Computed values

Zr3Te (110) surface in I-4, Zr termination above Zr and Zr by r2SCAN => displacement of surface zirconium atoms away from the middle of the slab -0.35 Å
Nb2V3Mn in P63/mmc by r2SCAN => ρλ figure of merit along the worst transport axis 21.5 ×10⁻¹⁶ Ω m²
Sr2FeIr4Ge3 in P-4m2, -1.5% [110] uniaxial strain by PBEsol+DMFT => maximum long-time d-shell magnetic moment in the paramagnetic phase 2.495 Bohr magnetons, highest instantaneous on-site magnetic moment of the d electrons 2.732 Bohr magnetons
BaAu2Zn5 in Immm by r2SCAN => principal EFG component Vzz at the Ba site 9.30 ×10²¹ V/m², electric field gradient asymmetry η at the barium nucleus 0.46, absolute value of eQV_zz/h at the barium nucleus 53.1 MHz, highest NQR transition frequency for Ba 27.4 MHz
TiSn3SSe7 in P3m1, -1.5% biaxial strain parallel to (0001) by HSE06+D3 => out-of-plane strain ε⊥ for the (0001) orientation 1.007 %
ScAg2Zn9 in R-3m by r2SCAN => unscreened Drude plasma energy 3.47 eV, minimum unscreened ħω_p over polarizations 3.39 eV, position of the lowest plasmon resonance 11.74 eV, solar absorptance of an opaque sample 37 %, fraction of daylight transmitted by a 10-nm-thick film 15 %, width of the hyperbolic region 0.00 eV
PdRu2O6 in P321 by HSE06 => magnitude of the largest Ru magnetic moment within atomic spheres 1.06 Bohr magnetons
MgAg2TeSe4 in Imma, neutral magnesium vacancy (V_Mg), supercell size: 32 atoms, reference: pure elements by PET-OMAD-S (machine-learned potential) => defect formation energy 3.0 eV